Within PET-OMAD-S (machine-learned potential), GaAlSb2 (space group P-4m2) is found to have a cell volume of 115.3 Å³, a number of formula units Z of 1 and a volume per atom of 28.83 Å³.
Sc2OS (space group P63/mmc) was studied in DFT (PBE), where its unit cell volume equals 114.5 Å³ and its number of atoms in the cell equals 8.